DFT results

r2SCAN meta-GGA run on Nb1 V2 W3 (C2/m, no. 12) finished: colour CIELAB (L*) = 80, colour CIELAB (a*) = 1, colour CIELAB (b*) = 1, colour CIELAB (C*) = 2
r2SCAN meta-GGA run on ordered YMg0.75Zn0.25 (P4/mmm, no. 123) finished: colour CIELAB (L*) = 78, colour CIELAB (a*) = 1, colour CIELAB (b*) = 1, colour CIELAB (C*) = 2
r2SCAN meta-GGA run on La1 P1 Rh1 (P2_13, no. 198) finished: colour CIELAB (L*) = 78, colour CIELAB (a*) = -4, colour CIELAB (b*) = 7, colour CIELAB (C*) = 8
r2SCAN meta-GGA run on Ti2VRh5 (Pbam) finished: colour CIELAB (L*) = 81, colour CIELAB (a*) = 1, colour CIELAB (b*) = -3, colour CIELAB (C*) = 3
r2SCAN meta-GGA run on Ga5 Sn1 Sr2 (Cmcm, no. 63) finished: colour CIELAB (L*) = 80, colour CIELAB (a*) = -1, colour CIELAB (b*) = -3, colour CIELAB (C*) = 3
r2SCAN meta-GGA run on Ba2Zn3Si (Fmmm) finished: colour CIELAB (L*) = 75, colour CIELAB (a*) = 3, colour CIELAB (b*) = 14, colour CIELAB (C*) = 14
r2SCAN meta-GGA run on Ba1 Ga9 Ru2 (P6/mmm, no. 191) finished: colour CIELAB (L*) = 78, colour CIELAB (a*) = 3, colour CIELAB (b*) = -2, colour CIELAB (C*) = 4
r2SCAN meta-GGA run on Al3 Ru1 Y2 (R-3m, no. 166) finished: colour CIELAB (L*) = 76, colour CIELAB (a*) = 6, colour CIELAB (b*) = -1, colour CIELAB (C*) = 6
r2SCAN meta-GGA run on Al1 Sc1 Y1 Zn1 (F-43m, no. 216) finished: colour CIELAB (L*) = 79, colour CIELAB (a*) = 1, colour CIELAB (b*) = 3, colour CIELAB (C*) = 4
r2SCAN meta-GGA run on Cu15 La2 Zn2 (R-3m, no. 166) finished: colour CIELAB (L*) = 83, colour CIELAB (a*) = 3, colour CIELAB (b*) = 6, colour CIELAB (C*) = 7
r2SCAN meta-GGA run on B8 Sc1 V3 (P6/mmm, no. 191) finished: colour CIELAB (L*) = 78, colour CIELAB (a*) = 0.00, colour CIELAB (b*) = 0.00, colour CIELAB (C*) = 0.00
r2SCAN meta-GGA run on Al1 Au1 Ga1 Zr1 (Pmmm, no. 47) finished: colour CIELAB (L*) = 76, colour CIELAB (a*) = 2, colour CIELAB (b*) = -1, colour CIELAB (C*) = 2
r2SCAN meta-GGA run on Ge1 Si1 Ti1 (C2/c, no. 15) finished: colour CIELAB (L*) = 76, colour CIELAB (a*) = 2, colour CIELAB (b*) = 0.00, colour CIELAB (C*) = 2
r2SCAN meta-GGA run on Mo1 Ru1 Ta1 V1 (P4mm, no. 99) finished: colour CIELAB (L*) = 83, colour CIELAB (a*) = 0.00, colour CIELAB (b*) = 2, colour CIELAB (C*) = 2
r2SCAN meta-GGA run on Ca3 Pt8 Y1 (R3m, no. 160) finished: colour CIELAB (L*) = 80, colour CIELAB (a*) = 1, colour CIELAB (b*) = 2, colour CIELAB (C*) = 2
r2SCAN meta-GGA run on N5 O1 Ti6 (C2/m, no. 12) finished: colour CIELAB (L*) = 89, colour CIELAB (a*) = -1, colour CIELAB (b*) = 15, colour CIELAB (C*) = 16